{"formula": "FeCoSi2", "sg": "P2_1, #4", "xc": "r2SCAN", "transmittance of daylight through a film 10 nm thick [%]": 26, "plasmonic quality −ε1/ε2 at 633 nm": 0.00, "reflectance at 633 nm [%]": 43, "contrast of the reflectance between polarisations at 633 nm [points]": 2, "mean ε2 of the transitions between bands from 800 to 2500 nm": 20.0, "mean absorption of a small sphere in water from 700 to 1350 nm [μm² per μm³]": 4.02}